Calculated properties

We ran r²SCAN on LaMg$_2$As$_2$ [C2/m] and found that its cell volume is 240.5 Å³ and its number of atoms in the cell is 10. When SnGe [P63mc] is calculated with r²SCAN, the unit cell volume is 115.1 Å³ and the number of formula units Z is 2. When CuClI [C2/m] is calculated with rev-vdW-DF2, the unit cell volume (12 atoms) is 310.8 Å³ and the volume per atom is 25.90 Å³. When LuTiN$_2$ [P4/nmm] is calculated with r²SCAN+rVV10, the volume of the unit cell (8 atoms) is 90.40 Å³ and the volume per atom is 11.30 Å³. When AgInS$_2$ [Pna2$_1$] is calculated with r²SCAN+rVV10, the cell volume is 388.3 Å³, the number of formula units Z is 4 and the volume per atom is 24.27 Å³. We ran HSE on ordered BeS$_{0.8}$Te$_{0.2}$ [I$\bar{4}$m2] and found that its conventional cell volume is 314.7 Å³, its number of atoms in the cell is 20 and its volume per atom is 15.74 Å³. We ran GGA-PBEsol on YPt2Sb [P63/mmc] and found that its cell volume is 158.7 Å³ and its number of formula units Z is 2. We ran MACE-MPA-0 (machine-learned potential) on MgS [F-43m] and found that its volume of the conventional unit cell (8 atoms) is 185.9 Å³. We ran GGA-PBEsol on Zr4Hf4SiGe3 [I4mm] and found that its cell volume V is 461.4 Å³ and its number of atoms in the cell is 24. When TlAlSe$_2$ [I4/mcm] is calculated with DFT-LDA, the unit cell volume is 386.6 Å³ and the number of formula units Z is 4. When Mg$_2$AgAu [P4/mmm] is calculated with DFT-LDA, the volume of the conventional unit cell (4 atoms) is 67.02 Å³ and the volume per atom is 16.75 Å³. When ZrPo [P6$_3$/mmc] is calculated with r²SCAN, the cell volume is 106.0 Å³ and the number of atoms in the cell is 4. When Pb2Ge5Si5 [P3m1] is calculated with PET-OMat-S (machine-learned potential), the conventional cell volume (12 atoms) is 300.7 Å³. When stannite BeCu$_2$SnS$_4$ is calculated with PET-OMAD-S (machine-learned potential), the conventional cell volume (16 atoms) is 286.6 Å³. We ran RPBE on Ag$_2$InGaO$_4$ [P2/m] and found that its unit cell volume is 114.7 Å³, its number of formula units Z is 1 and its volume per atom is 14.34 Å³. We ran r²SCAN on CsGeF$_3$ [R3m] and found that its cell volume (hexagonal axes) is 319.5 Å³ and its number of formula units Z is 3. We ran r²SCAN on L10 FePt [P4/mmm] and found that its cell volume is 27.94 Å³ and its number of atoms in the cell is 2. When K$_2$CuP [Cmcm] is calculated with r²SCANh, the cell volume is 416.5 Å³ and the number of atoms in the cell is 16. We ran GGA-PBE on ScCoSi [Pnma] and found that its conventional cell volume is 175.7 Å³ and its number of atoms in the cell is 12. When BaCaY$_2$F$_{10}$ [Cmc2$_1$] is calculated with r²SCAN+rVV10, the conventional cell volume is 1529 Å³, the number of formula units Z is 8 and the volume per atom is 13.65 Å³. When ThCr2Si2-type LaIr$_2$Si$_2$ is calculated with GGA-PBE, the unit cell volume is 177.7 Å³ and the number of atoms in the cell is 10. We ran r²SCAN+rVV10 on Ba$_2$Zn [I4/mmm] and found that its volume of the conventional unit cell is 254.3 Å³, its number of formula units Z is 2 and its volume per atom is 42.38 Å³. When Li$_2$NbBiO$_6$ [R3] is calculated with MACE-MPA-0 (machine-learned potential), the conventional cell volume (hexagonal axes) is 373.3 Å³ and the number of formula units Z is 3. We ran PBE+U on LiCa2V3O9 [C2] and found that its unit-cell volume is 331.2 Å³, its number of formula units Z is 2 and its volume per atom is 11.04 Å³.